First-principles data

1. Co3FeZr2 [R-3m]: MACE-MPA-0 (machine-learned potential) unit cell volume (hexagonal axes) 253.6 Å³, number of formula units Z 3, volume per atom 14.09 Å³